Computed values

Q: What does r2SCAN+rVV10 and r2SCAN give for BaCuLaSe₃ in Pnma, #62?
A: The electron Frohlich coupling is 1.60, the electron polaron binding is 36 meV, the electron polaron mass is 0.86 m_e, the hole Frohlich coupling is 1.95, the hole polaron binding is 44 meV and the hole polaron mass is 1.5 m_e.

Task: estimate the DFT-r2SCAN result for Al₂CaGe₂O₈ in P3̄, #147.
Answer: electron Frohlich coupling 2.32, electron polaron binding 150 meV, electron polaron mass 0.71 m_e, hole Frohlich coupling 10.4 and mean longitudinal polar phonon 63 meV

Q: What does DFT-r2SCAN give for LaOS in Cmce?
A: The electron Frohlich coupling is 2.27, the electron polaron binding is 108 meV, the electron polaron mass is 1.5 m_e, the hole Frohlich coupling is 2.44, the hole polaron binding is 116 meV and the hole polaron mass is 1.8 m_e.

Task: estimate the DFT-r2SCAN result for Bi3In5S12 in C2/m.
Answer: electron Frohlich coupling 2.14, electron polaron binding 54 meV, electron polaron mass 1.4 m_e, hole Frohlich coupling 2.37, hole polaron binding 60 meV and hole polaron mass 1.8 m_e

Q: What does DFT-r2SCAN give for Sc2Mo3O12 in Pbcn?
A: The electron Frohlich coupling is 3.80, the electron polaron binding is 287 meV, the hole Frohlich coupling is 7.13 and the mean longitudinal polar phonon is 72 meV.

Task: estimate the DFT-r2SCAN result for ilmenite NaBiO3 in R-3.
Answer: electron Frohlich coupling 1.45, electron polaron binding 83 meV, electron polaron mass 0.51 m_e and mean longitudinal polar phonon 57 meV

Q: What does DFT-r2SCAN give for O₃TaZn in P1̄, #2?
A: The electron Frohlich coupling is 1.81, the electron polaron binding is 128 meV, the electron polaron mass is 0.81 m_e, the hole Frohlich coupling is 2.77, the hole polaron binding is 194 meV and the mean longitudinal polar phonon is 69 meV.

Q: What does DFT-r2SCAN give for Ba₂OP₂Zn₂ in C2/m, #12?
A: The electron Frohlich coupling is 1.05, the electron polaron binding is 38 meV, the electron polaron mass is 0.41 m_e, the hole Frohlich coupling is 1.37, the hole polaron binding is 50 meV and the hole polaron mass is 0.84 m_e.

Q: What does DFT-r2SCAN give for BaInO₅Ta in C2/c, #15?
A: The electron Frohlich coupling is 2.36, the electron polaron binding is 143 meV, the electron polaron mass is 0.76 m_e, the hole Frohlich coupling is 6.43 and the mean longitudinal polar phonon is 59 meV.

Q: What does DFT-r2SCAN give for F₄Na₂O₂W in Pbcn, #60?
A: The electron Frohlich coupling is 21.4, the hole Frohlich coupling is 22.4 and the mean longitudinal polar phonon is 43 meV.

Q: What does DFT-r2SCAN give for CCdFKO₃ in P6̄c2, #188?
A: The electron Frohlich coupling is 3.87, the electron polaron binding is 161 meV, the electron polaron mass is 1.4 m_e, the hole Frohlich coupling is 14.9 and the mean longitudinal polar phonon is 39 meV.

Task: estimate the DFT-r2SCAN result for half-Heusler NiSnTh.
Answer: electron Frohlich coupling 0.103, electron polaron binding 2.0 meV, electron polaron mass 0.34 m_e, hole Frohlich coupling 0.126, hole polaron binding 2.5 meV and hole polaron mass 0.55 m_e

Task: estimate the DFT-r2SCAN result for F₆MgPb in R3̄, #148.
Answer: electron Frohlich coupling 4.28, electron polaron binding 213 meV, electron polaron mass 2.4 m_e and mean longitudinal polar phonon 47 meV

Task: estimate the r2SCAN+rVV10 and r2SCAN result for orthorhombic K₃S₄Sb.
Answer: electron Frohlich coupling 2.76, electron polaron binding 70 meV, electron polaron mass 1.4 m_e, hole Frohlich coupling 3.84, hole polaron binding 100 meV and hole polaron mass 4.0 m_e

Q: What does DFT-r2SCAN give for A-type O₃Pr₂ in P3̄m1, #164?
A: The electron Frohlich coupling is 2.37, the electron polaron binding is 151 meV, the electron polaron mass is 1.3 m_e, the hole Frohlich coupling is 3.41 and the hole polaron binding is 221 meV.

Task: estimate the DFT-r2SCAN result for AgCaO₄P in Cmcm, #63.
Answer: electron Frohlich coupling 2.32, electron polaron binding 125 meV, electron polaron mass 0.69 m_e, hole Frohlich coupling 5.34, hole polaron binding 295 meV and mean longitudinal polar phonon 52 meV

Q: What does DFT-r2SCAN give for Pt2In2O7 in Fd-3m?
A: The electron Frohlich coupling is 0.899, the electron polaron binding is 36 meV, the electron polaron mass is 0.48 m_e, the hole Frohlich coupling is 2.12, the hole polaron binding is 86 meV and the hole polaron mass is 3.9 m_e.

Task: estimate the DFT-r2SCAN result for δ-ZnAu2(CN)4 in C2/c.
Answer: electron Frohlich coupling 1.83, electron polaron binding 59 meV and electron polaron mass 1.8 m_e

Task: estimate the r2SCAN+rVV10 and r2SCAN result for Bi₂Ge₂Te₅ in R3m, #160.
Answer: electron Frohlich coupling 0.232, electron polaron binding 3.2 meV, electron polaron mass 0.23 m_e and mean longitudinal polar phonon 14 meV

Task: estimate the DFT-r2SCAN result for Ca2PdF6 in Cmce.
Answer: electron Frohlich coupling 17.2 and mean longitudinal polar phonon 52 meV

Task: estimate the DFT-r2SCAN result for HfPN3 in C2/c.
Answer: electron Frohlich coupling 1.44, electron polaron binding 113 meV, electron polaron mass 1.1 m_e, hole Frohlich coupling 1.81, hole polaron binding 145 meV and hole polaron mass 2.0 m_e

Task: estimate the DFT-r2SCAN result for La₁₀S₁₉ in P4₂/n, #86.
Answer: electron Frohlich coupling 1.13, electron polaron binding 38 meV, electron polaron mass 0.56 m_e and mean longitudinal polar phonon 33 meV

Task: estimate the DFT-r2SCAN result for yavapaiite-type BaGe(PO4)2 in C2/m.
Answer: electron Frohlich coupling 3.22, electron polaron binding 184 meV, electron polaron mass 1.3 m_e and mean longitudinal polar phonon 55 meV

Task: estimate the r2SCAN+rVV10 and r2SCAN result for PrRbTe₄ in P4/nbm, #125.
Answer: electron Frohlich coupling 0.858, electron polaron binding 13 meV, electron polaron mass 0.64 m_e, hole Frohlich coupling 0.776, hole polaron binding 12 meV and hole polaron mass 0.46 m_e